formula; symmetry; theory; result
Ca1 O10 P2 V2; Fdd2, No. 43; r2SCAN+U; "electron effective mass mn* (density of states) 8.8 m₀; effective density of states in the conduction band at 300 K 6.6e+20 cm^-3; separation between the lowest conduction band and the next one of the same spin 0.00 eV; E_CBM(opposite spin) − E_CBM 0.84 eV; hole effective mass mp* 7.0 m₀; mdh* 4.5 m₀"
Li3CaCuN2; Imma; r²SCAN; "electron effective mass mn* (density of states) 1.2 m₀; effective density of states in the conduction band at 300 K 3.2e+19 cm^-3; CB1–CB2 separation 0.00 eV; hole effective mass mp* 1.5 m₀; mdh* 2.9 m₀; effective density of states in the valence band at 300 K 1.2e+20 cm^-3"
Br6 Ni1 Zr1; P-31m, No. 162; r2SCAN+U+rVV10; "electron effective mass mn* (density of states) 29 m₀; effective density of states in the conduction band at 300 K 4e+21 cm^-3; separation between the lowest conduction band and the next one of the same spin 0.00 eV; hole effective mass mp* 1.9 m₀; mdh* 2.8 m₀; effective density of states in the valence band at 300 K 1.2e+20 cm^-3"
Ce1 Li3 Te6 Y2; C2/m, No. 12; r2SCAN+rVV10; "electron effective mass mn* (density of states) 0.80 m₀; effective density of states in the conduction band at 300 K 1.8e+19 cm^-3; separation between the lowest conduction band and the next one of the same spin 0.15 eV; E_CBM(opposite spin) − E_CBM 0.06 eV; mdh* 21 m₀; effective density of states in the valence band at 300 K 2.5e+21 cm^-3"
C14H11ClF3N; P-1, No. 2; r2SCAN+rVV10; "electron effective mass mn* (density of states) 5.3 m₀; effective density of states in the conduction band at 300 K 3e+20 cm^-3; CB1–CB2 separation 0.02 eV; hole effective mass mp* 15 m₀; mdh* 12 m₀; effective density of states in the valence band at 300 K 1.1e+21 cm^-3"
C8H6ClNO; P21/c, No. 14; r2SCAN+rVV10; "electron effective mass mn* (density of states) 4.5 m₀; effective density of states in the conduction band at 300 K 2.4e+20 cm^-3; CB1–CB2 separation 0.00 eV; hole effective mass mp* 4.3 m₀; mdh* 5.4 m₀; effective density of states in the valence band at 300 K 3.2e+20 cm^-3"
C18H12; P21/c, No. 14; r2SCAN+rVV10; "electron effective mass mn* (density of states) 7.2 m₀; effective density of states in the conduction band at 300 K 4.8e+20 cm^-3; CB1–CB2 separation 0.00 eV; hole effective mass mp* 4.6 m₀; mdh* 4.3 m₀; effective density of states in the valence band at 300 K 2.2e+20 cm^-3"
F3 H6 In1 N2; C2/m, No. 12; r2SCAN+rVV10; "electron effective mass mn* (density of states) 0.49 m₀; effective density of states in the conduction band at 300 K 8.6e+18 cm^-3; CB1–CB2 separation 3.52 eV; hole effective mass mp* 2.1 m₀; mdh* 5.7 m₀; effective density of states in the valence band at 300 K 3.4e+20 cm^-3"